AlGa4Mn (I4/mcm, #140) was studied in DFT (r2SCAN), where its volume equals 16.6 Å3/atom.
The point defect Zr_Sm in triclinic samarium orthoborate (Wyckoff site 2i, x = 0.44, y = 0.22, z = 0.81) was studied in r2SCAN with HSE06 band edges, where its ZPL position for hole capture by a center of charge 0 equals 4.99 eV, its mean phonon energy ħω for hole capture at q = 0 equals 81 meV and its E_em (radiative h⁺ capture, initial charge 0) equals 3.87 eV.
Within DFT (r2SCAN), warwickite MgGaO4B (evaluated at temperature T = 300 K) is found to have a κ_lat of 8.0 W/m-K, a lattice thermal conductivity without isotope scattering of 8.2 W/m-K, a κ_L at 100 nm grain size of 5.2 W/m-K, a lattice thermal diffusivity α_L of 2.8 mm²/s, an isochoric volumetric heat capacity of 2.87 MJ/(m³ K) and a heat-capacity-weighted mean anharmonic linewidth relative to frequency (%) of 1.9.
Within DFT (r2SCAN), Pd8GeSb2 (C2/m, #12) is found to have an ε_2 at 0.5 eV excluding the intraband (Drude) term of 69, an ε_2 at 0.75 eV excluding the intraband (Drude) term of 39, an ε_2 at 1 eV excluding the intraband (Drude) term of 30, an ε_2 at 1.25 eV excluding the intraband (Drude) term of 25, an ε_2 at 1.5 eV excluding the intraband (Drude) term of 23 and an ε_2 at 2 eV excluding the intraband (Drude) term of 16.
Within DFT (r2SCAN), CdBa2S3 (Pnma, #62) (under +3.6% shear between [100] and [001]) is found to have a calculated E_gap of 2.59 eV.
Ir3MoTa4 (I4/mmm, #139) was studied in DFT (r2SCAN), where its E_f equals -0.40 eV atom⁻¹.
Sn2Y2Sr2S (I4/mmm, #139) was studied in DFT (r2SCAN), where its E_f equals -1.23 eV atom⁻¹.
Within r2SCAN+rVV10, elemental bismuth (Bi) (Im-3m, #229) is found to have a mean Bader charge on bismuth atoms of 0.00 e.
nickel(II) selenate (NiSeO4) (C2/c, #15) was studied in r2SCAN+U, where its effective hole mass along a direction tilted 2° from the c axis equals 3.6 m₀, its hole effective mass along b equals 8.1 m₀ and its hole effective mass at 2° from the normal to the bc plane equals 14 m₀.
Au2Y3La (Pmc2_1, #26) was studied in DFT (r2SCAN), where its L* value equals 78, its a* coordinate in CIELAB color space equals 1, its b* equals 7 and its C*_ab equals 7.
BeZnS2 (Pmc2_1, #26) was studied in hybrid DFT (HSE06), where its volume equals 17.0 Å3/atom.
GaSb/InAs0.5Sb0.5 on GaSb(001) was studied in HSE06 with spin–orbit coupling, where its conduction band discontinuity ΔE_c (positive if higher in the second layer) equals -0.601 eV, its valence band discontinuity ΔE_v (positive if higher in the first layer) equals 0.0864 eV, its calculated band gap E_g of the first layer equals 0.589 eV and its calculated band gap E_g of the second layer equals 0.0744 eV.
Ga3RhCo2 (P4/mmm, #123) was studied in DFT (r2SCAN), where its rigidity modulus equals 91.9 GPa, its Young modulus equals 238 GPa, its Poisson's ratio (μ) equals 0.30, its density equals 9.68 g cm⁻³, its B equals 194 GPa and its A^U equals 0.24.
Sr3Cu4Zn4 (C2/m) was studied in DFT (r2SCAN), where its mean atoms-in-molecules (AIM) basin volume for Sr equals 20.1 Å³, its mean atoms-in-molecules (AIM) basin volume for Cu equals 21.6 Å³ and its mean atoms-in-molecules (AIM) basin volume for Zn equals 22.5 Å³.
Within DFT (r2SCAN), Au2CaO4 (I4_1/a, #88) (evaluated at temperature T = 600 K) is found to have a lattice thermal conductivity along the a axis within a single 100 nm grain of 3.5 W/m-K, a b-axis lattice thermal conductivity of a single 100 nm grain of 3.5 W/m-K and a κ_L ∥ c (within one 100 nm grain) of 4.1 W/m-K.
Within hybrid DFT (HSE06), calcium tetrafluoroborate (Ca(BF4)2) (P2_1/c, #14) is found to have a calculated E_gap of 10.75 eV.